Computed values

## CaIr2P2 (No. 154)
strained cells' levels (r²SCAN, without spin-orbit coupling) results
deformation potential Ξ of the conduction band: 2.0 eV

## TlIn5S6 (P21/m)
strained cells' levels (r²SCAN, without spin-orbit coupling) results
deformation potential Ξ of the conduction band: 1.6 eV

## CuCdAuSiTe4 (I-4), temperature: 600, bands: hse06, carriers: electrons, doping: 19
strained cells' levels (r²SCAN, without spin-orbit coupling) results
deformation potential Ξ of the conduction band: 6.2 eV

## In2AlSb3 (No. 119)
strained cells' levels (r²SCAN, without spin-orbit coupling) results
deformation potential Ξ of the conduction band: 7.5 eV

## Mg2HgTe3 (No. 44), temperature: 600, bands: hse06, carriers: electrons, doping: 19
strained cells' levels (r²SCAN, without spin-orbit coupling) results
deformation potential Ξ of the conduction band: 3.9 eV

## Al2SbP (I-42d)
strained cells' levels (r²SCAN, without spin-orbit coupling) results
deformation potential Ξ of the conduction band: 2.8 eV